First-principles data

Co₅Al₄Sn in P4/mmm, No. 123 by PBEsol+DMFT => Sommerfeld coefficient 14.26 mJ/(mol K²)
ZrV₅ in P2/m, No. 10 by PBEsol+DMFT => Sommerfeld coefficient 40.980 mJ/(mol K²)